Calculated properties

According to PBEsol+DMFT at 600 K, paramagnetic, Li2YCo3O8 (R-3m) (double counting: following, kelvin: 600) has a paramagnetic DMFT band gap of 0.0 eV, a DMFT mass enhancement of 2.1, a coefficient of the T-linear electronic heat capacity per formula unit in DMFT of 51.4 mJ/(mol K²), a largest long-lived local moment along one axis in paramagnetic DMFT of 0.6 μB and a maximum DMFT instantaneous local moment √⟨m_z²⟩ of 1.41 μB.
At the PBEsol+DMFT at 600 K with J = 0.3 eV, paramagnetic level, CoNbBr6 (P1) (j: 0.3, double counting: following, kelvin: 600) shows a paramagnetic DMFT band gap of 1.2 eV, a largest long-lived local moment along one axis in paramagnetic DMFT of 1.9 μB and a maximum DMFT instantaneous local moment √⟨m_z²⟩ of 1.91 μB.